{"compound": "Ti2ZnC MAX phase", "method": "r²SCAN", "mean phonon frequency (Ti) [cm-1]": 273, "mean phonon frequency (Zn) [cm-1]": 104, "mean phonon frequency (C) [cm-1]": 597}
{"compound": "LaCo2B2", "space_group": "I4/mmm, tetragonal", "method": "r²SCAN", "mean phonon frequency (La) [cm-1]": 104, "mean phonon frequency (Co) [cm-1]": 262, "mean phonon frequency (B) [cm-1]": 525}
{"compound": "Cs2TiOF4", "space_group": "Cmcm", "method": "r²SCAN", "mean phonon frequency (Cs) [cm-1]": 62, "mean phonon frequency (Ti) [cm-1]": 367, "mean phonon frequency (O) [cm-1]": 389, "mean phonon frequency (F) [cm-1]": 246}
{"compound": "Ba3Fe2TeO9", "space_group": "P63mc", "method": "r²SCAN+U", "mean phonon frequency (Ba) [cm-1]": 104, "mean phonon frequency (Fe) [cm-1]": 250, "mean phonon frequency (Te) [cm-1]": 258, "mean phonon frequency (O) [cm-1]": 391}
{"compound": "Ga2TeS2", "space_group": "I41md, tetragonal", "method": "r²SCAN+rVV10", "mean phonon frequency (Ga) [cm-1]": 176, "mean phonon frequency (Te) [cm-1]": 96, "mean phonon frequency (S) [cm-1]": 272}
{"compound": "Sn3SeS3", "space_group": "P21/m, monoclinic", "method": "r²SCAN+rVV10", "mean phonon frequency [cm-1]": 152, "Debye temperature of the mean phonon frequency [K]": 292, "widest phonon gap [cm-1]": 0, "zero point energy [meV/atom]": 28.3, "isochoric specific heat at 298 K [J/(g K)]": 0.310}
{"compound": "eitelite Na2Mg(CO3)2", "method": "r²SCAN", "mean phonon frequency (Na) [cm-1]": 189, "mean phonon frequency (Mg) [cm-1]": 319, "mean phonon frequency (C) [cm-1]": 1022, "mean phonon frequency (O) [cm-1]": 512}
{"compound": "Zn2Sn2SbP3", "space_group": "C2, monoclinic", "method": "r²SCAN+rVV10", "mean phonon frequency (Zn) [cm-1]": 147, "mean phonon frequency (Sn) [cm-1]": 135, "mean phonon frequency (Sb) [cm-1]": 133, "mean phonon frequency (P) [cm-1]": 287}
{"compound": "NaSrP3O9", "space_group": "P-1, triclinic", "method": "r²SCAN", "mean phonon frequency (Na) [cm-1]": 190, "mean phonon frequency (Sr) [cm-1]": 138, "mean phonon frequency (P) [cm-1]": 639, "mean phonon frequency (O) [cm-1]": 521}
{"compound": "Ti2(PO4)3", "space_group": "R-3c", "method": "r²SCAN", "mean phonon frequency [cm-1]": 473, "Debye temperature of the mean phonon frequency [K]": 908, "widest phonon gap [cm-1]": 369, "zero point energy [meV/atom]": 88.0, "isochoric specific heat at 298 K [J/(g K)]": 0.743}
{"compound": "InWO4", "space_group": "Cmmm, orthorhombic", "method": "r²SCAN+U", "mean phonon frequency (In) [cm-1]": 180, "mean phonon frequency (W) [cm-1]": 182, "mean phonon frequency (O) [cm-1]": 461}
{"compound": "AgMnIn4S8", "space_group": "R3m, rhombohedral", "method": "r²SCAN", "mean phonon frequency [cm-1]": 185, "Debye temperature of the mean phonon frequency [K]": 354, "zero point energy [meV/atom]": 34.3, "isochoric specific heat at 298 K [J/(g K)]": 0.367}
{"compound": "CaAl2O4-II", "method": "r²SCAN", "mean phonon frequency (Ca) [cm-1]": 199, "mean phonon frequency (Al) [cm-1]": 487, "mean phonon frequency (O) [cm-1]": 477}
{"compound": "Ba4SiAs4", "space_group": "P-43n, cubic", "method": "r²SCAN+rVV10", "mean phonon frequency (Ba) [cm-1]": 80, "mean phonon frequency (Si) [cm-1]": 308, "mean phonon frequency (As) [cm-1]": 128}
{"compound": "inverse perovskite Ba3SiO", "method": "r²SCAN+rVV10", "mean phonon frequency (Ba) [cm-1]": 79, "mean phonon frequency (Si) [cm-1]": 168, "mean phonon frequency (O) [cm-1]": 244}
{"compound": "CaAgAs", "space_group": "Pnma, orthorhombic", "method": "r²SCAN", "mean phonon frequency (Ca) [cm-1]": 174, "mean phonon frequency (Ag) [cm-1]": 80, "mean phonon frequency (As) [cm-1]": 143}
{"compound": "Ba2AgPtO6", "space_group": "I4/m, tetragonal", "method": "r²SCAN", "mean phonon frequency (Ag) [cm-1]": 138, "mean phonon frequency (Ba) [cm-1]": 93, "mean phonon frequency (Pt) [cm-1]": 178, "mean phonon frequency (O) [cm-1]": 334}
{"compound": "Cu3NbTe2Se2", "space_group": "Cmm2", "method": "r²SCAN+rVV10", "mean phonon frequency (Cu) [cm-1]": 138, "mean phonon frequency (Nb) [cm-1]": 221, "mean phonon frequency (Te) [cm-1]": 122, "mean phonon frequency (Se) [cm-1]": 161}
{"compound": "W3O8", "space_group": "Pbam", "method": "r²SCAN+U", "mean phonon frequency (W) [cm-1]": 196, "mean phonon frequency (O) [cm-1]": 457}
{"compound": "MgZnO2", "space_group": "Pna21", "method": "r²SCAN", "mean phonon frequency (Mg) [cm-1]": 359, "mean phonon frequency (Zn) [cm-1]": 186, "mean phonon frequency (O) [cm-1]": 451}
{"compound": "BaC2O2N2", "space_group": "R-3c, rhombohedral", "method": "r²SCAN", "mean phonon frequency (Ba) [cm-1]": 95, "mean phonon frequency (C) [cm-1]": 977, "mean phonon frequency (O) [cm-1]": 501, "mean phonon frequency (N) [cm-1]": 696}
{"compound": "BaCu2F7", "space_group": "C2/c, monoclinic", "method": "r²SCAN", "mean phonon frequency (Ba) [cm-1]": 90, "mean phonon frequency (Cu) [cm-1]": 246, "mean phonon frequency (F) [cm-1]": 275}
{"compound": "RbLuBeF6", "space_group": "P21/m, monoclinic", "method": "r²SCAN", "mean phonon frequency (Rb) [cm-1]": 89, "mean phonon frequency (Lu) [cm-1]": 142, "mean phonon frequency (Be) [cm-1]": 720, "mean phonon frequency (F) [cm-1]": 301}
{"compound": "Lu2CAt2", "space_group": "P-3m1", "method": "r²SCAN+rVV10", "mean phonon frequency (Lu) [cm-1]": 105, "mean phonon frequency (C) [cm-1]": 373, "mean phonon frequency (At) [cm-1]": 78}
{"compound": "CaVF4", "space_group": "C2/c", "method": "r²SCAN+U", "mean phonon frequency (Ca) [cm-1]": 231, "mean phonon frequency (V) [cm-1]": 239, "mean phonon frequency (F) [cm-1]": 282}
{"compound": "rhombohedral Bi2Se3", "method": "r²SCAN+rVV10", "mean phonon frequency (Bi) [cm-1]": 74, "mean phonon frequency (Se) [cm-1]": 122}
{"compound": "cotunnite-type CaH2", "method": "r²SCAN", "mean phonon frequency (Ca) [cm-1]": 190, "mean phonon frequency (H) [cm-1]": 876}
{"compound": "Mg2HgZnS4", "space_group": "I-42m, tetragonal", "method": "r²SCAN", "mean phonon frequency (Mg) [cm-1]": 260, "mean phonon frequency (Hg) [cm-1]": 58, "mean phonon frequency (Zn) [cm-1]": 145, "mean phonon frequency (S) [cm-1]": 247}
{"compound": "ε-VO(PO4)", "space_group": "Cc, monoclinic", "method": "r²SCAN", "mean phonon frequency (V) [cm-1]": 369, "mean phonon frequency (P) [cm-1]": 629, "mean phonon frequency (O) [cm-1]": 507}
{"compound": "CsCd4P3", "space_group": "P4/mmm, tetragonal", "method": "r²SCAN+rVV10", "mean phonon frequency (Cs) [cm-1]": 51, "mean phonon frequency (Cd) [cm-1]": 91, "mean phonon frequency (P) [cm-1]": 221}
{"compound": "BaNb2O3(PO4)2", "space_group": "R-3c, rhombohedral", "method": "r²SCAN", "mean phonon frequency (Ba) [cm-1]": 78, "mean phonon frequency (Nb) [cm-1]": 248, "mean phonon frequency (P) [cm-1]": 641, "mean phonon frequency (O) [cm-1]": 476}
{"compound": "CrHfTaO6", "space_group": "P42nm, tetragonal", "method": "r²SCAN+U", "mean phonon frequency (Cr) [cm-1]": 307, "mean phonon frequency (Hf) [cm-1]": 153, "mean phonon frequency (Ta) [cm-1]": 174, "mean phonon frequency (O) [cm-1]": 463}